When Na substituting for Li (site 2 of 2) in Li2CoSnS4 (space group Pc) (1 in 8) is calculated with PBEsol+DMFT, the largest paramagnetic-state d-shell local moment at long times is 2.785 μ_B and the instantaneous d-shell moment (maximum over sites) is 2.834 μ_B.
We ran r2SCAN with HSE06 band edges on an O-on-N substitution (O_N) in ordered In₀.₁₂₅Ga₀.₈₇₅N (space group Cm, monoclinic) (2a site (0.27, 0, 0.67), in equilibrium with the host's decomposition products) (remark: further charges may be stable) and found that its charge-state +1 formation energy (E_F at the VB maximum) is -1.14 eV and its charge-state 0 formation energy (E_F at the VB maximum) is 1.53 eV.
We ran r2SCAN on CrCuO₃SSr₂ (space group P4/nmm, tetragonal) and found that its Pugh's ratio B/G is 1.67, its P-wave velocity V_P is 5.96 km s⁻¹, its shear wave velocity is 3.44 km s⁻¹, its average sound velocity is 3.82 km s⁻¹, its characteristic Debye temperature Θ is 465 K and its minimum lattice thermal conductivity κ_min is 1.2 W/mK.
We ran LDA on H₅InK₂ (space group P4/mmm, tetragonal) and found that its B_0 is 21 GPa.
When Ge₃KO₉Sb (space group P6̄c2, hexagonal) is calculated with r2SCAN, the principal component of the electric field gradient at the potassium site is 2.05 ×10²¹ V/m², the quadrupole asymmetry parameter for potassium is 0.00, the absolute value of eQV_zz/h at the potassium nucleus is 2.99 MHz, the highest-frequency K NQR line is 1.50 MHz, the principal component of the electric field gradient at the germanium site is 5.11 ×10²¹ V/m² and the quadrupole asymmetry parameter for germanium is 0.21.
We ran r2SCAN on Bi₂Rh₃Te₂ (space group P2₁/c, monoclinic) and found that its principal component of the electric field gradient at the bismuth site is 35.4 ×10²¹ V/m², its quadrupole asymmetry parameter for bismuth is 0.87, its absolute value of eQV_zz/h at the bismuth nucleus is 361 MHz, its highest-frequency Bi NQR line is 56.4 MHz, its principal component of the electric field gradient at the tellurium site is -8.01 ×10²¹ V/m² and its quadrupole asymmetry parameter for tellurium is 0.91.
When Cl₈MnRbZn₂ (space group P1̄, triclinic) is calculated with r2SCAN+U+rVV10, the absolute value of eQV_zz/h at the zinc nucleus is 13.8 MHz, the highest-frequency Zn NQR line is 3.96 MHz, the principal component of the electric field gradient at the manganese site is -3.87 ×10²¹ V/m², the quadrupole asymmetry parameter for manganese is 0.08, the absolute value of eQV_zz/h at the manganese nucleus is 30.9 MHz and the highest-frequency Mn NQR line is 9.25 MHz.
We ran r2SCAN on Ga₃SiSr₂ (space group P6̄m2, hexagonal) and found that its first-neighbor distance r(Ga–Ga) is 2.45 angstrom, its first-neighbor distance r(Ga–Si) is 2.45 angstrom and its first-neighbor distance r(Sr–Ga) is 3.39 angstrom.
We ran r2SCAN on the 193Ir Mössbauer spectrum of BaIrO₅Zn (space group C2/c, monoclinic) and found that its chemical isomer shift of Ir relative to iridium metal is 0.62 mm/s.
We ran PBEsol on CaPd₂Sn (100) (space group Pna2₁, orthorhombic) (film 3.7 angstroms in thickness) and found that its surface energy is 1.11 J/m2.
When Ag₂Br₂CdI₂ (space group Pmn2₁, orthorhombic) is calculated with r2SCAN+rVV10, the absolute value of eQV_zz/h at the bromine nucleus is 123 MHz and the highest-frequency Br NQR line is 67.2 MHz.
When SrSbS2F (space group P-1) is calculated with r2SCAN+rVV10, the hole density-of-states effective mass is 5.4 m_e, the VB effective density of states at 300 K is 3.1e+20 cm⁻³ and the E(VB) − E(VB−1) is 0.01 eV.